Simulation summary

| crystal | space group | functional | elastic shear modulus [GPa] | modulus of elasticity [GPa] | Poisson's ratio σ | calculated density [g/cm3] | bulk modulus [GPa] | universal elastic anisotropy (AU) |
|---|---|---|---|---|---|---|---|---|
| Cr5(PO4)4 | P-1 | r2SCAN+U | 47.9 | 122 | 0.27 | 3.55 | 83.9 | 0.97 |
| Ba2V3HP6O22 | P-1 | r2SCAN+U | 40.9 | 104 | 0.27 | 3.68 | 71.0 | 1.1 |